First-principles data

When hexagonal Be2GaN (P6_3/mmc, no. 194) is calculated with r2SCAN, the root-mean-square Fermi velocity is 8.64 10⁵ m/s, the plasma frequency along a is 7.39 eV, the plasma frequency along b is 7.39 eV and the plasma frequency along c is 3.30 eV.
We ran r2SCAN on rhombohedral Zr6Tc3Ni13Si7 (R3m, no. 160) and found that its root-mean-square Fermi velocity is 1.27 10⁵ m/s, its plasma frequency along a is 1.29 eV, its plasma frequency along b is 1.29 eV and its plasma frequency along c is 1.68 eV.
When Pt2Mo-type MoNi2 is calculated with r2SCAN, the root-mean-square Fermi velocity is 4.43 10⁵ m/s, the plasma frequency along a is 6.95 eV, the plasma frequency along b is 4.80 eV and the plasma frequency along c is 4.08 eV.
When orthorhombic Li3Ag (Pmmn, no. 59) is calculated with r2SCAN, the root-mean-square Fermi velocity is 7.99 10⁵ m/s, the plasma frequency along a is 6.08 eV, the plasma frequency along b is 5.83 eV and the plasma frequency along c is 5.83 eV.
When cubic Ga4GeAs3 (P-43m, no. 215) is calculated with r2SCAN, the root-mean-square Fermi velocity is 5.82 10⁵ m/s.